Q: What does r²SCAN+U give for the (1 1 0) surface of zinc cobalt iron oxide (ZnCoFe₄O₈) (F-43m) (on: cation)?
A: The E_ads (NH₃, metal/metalloid ion site) is -1.79 eV.